| Compound | Space group | Method | Remark | Result |
|---|---|---|---|---|
| USb2 | P4/nmm | MACE-MPA-0 (machine-learned potential) | not the ground state | conventional cell volume (Z = 2) 161.1 Å³ |
| Sc2AgSi3 | Fmmm | r²SCAN | - | conventional cell volume 845.8 Å³; number of formula units Z 8 |
| sodium antimonite (NaSbO2) | Pbca | r²SCAN | - | volume of the unit cell 587.5 Å³; number of formula units Z 8 |
| HfSi2O6 | C2 | GGA-PBEsol | - | unit cell volume 279.6 Å³; number of formula units Z 2; volume per atom 15.53 Å³ |
| ScGaCO | R-3m | GGA-PBEsol | - | conventional cell volume (hexagonal axes) 283.0 Å³; number of atoms in the cell 24 |
| NaFeH3 | P63/mmc | GGA-PBEsol | - | cell volume (Z = 2) 99.12 Å³ |
| silver sulfide (Ag2S) | Cmcm | r²SCAN | - | unit cell volume (Z = 4) 244.6 Å³; volume per atom 20.38 Å³ |
| double perovskite Sr2VMoO6 | - | GGA-PBEsol | not the ground state; doubtful | conventional cell volume 467.2 Å³; number of atoms in the cell 40 |